When In6Ga in Pbcm is calculated with r2SCAN, the ⟨ε2^inter⟩ (λ = 800–2500 nm) is 104.0, the mean absorption cross section per unit volume of a small sphere in water at wavelengths from 700 to 1350 nm is 1.0 μm² per μm³ and the mean absorption cross section per unit volume of a small sphere in water at wavelengths from 400 to 700 nm is 4.6 μm² per μm³. We ran r2SCAN on Nb4O6Sr in No. 123 and found that its ⟨ε2^inter⟩ (λ = 800–2500 nm) is 16.4, its mean absorption cross section per unit volume of a small sphere in water at wavelengths from 700 to 1350 nm is 8.5 μm² per μm³ and its mean absorption cross section per unit volume of a small sphere in water at wavelengths from 400 to 700 nm is 22.2 μm² per μm³. We ran r2SCAN on SrPd2Zn2 in I4/mmm and found that its ⟨ε2^inter⟩ (λ = 800–2500 nm) is 42.9, its mean absorption cross section per unit volume of a small sphere in water at wavelengths from 700 to 1350 nm is 5.0 μm² per μm³ and its mean absorption cross section per unit volume of a small sphere in water at wavelengths from 400 to 700 nm is 25.3 μm² per μm³.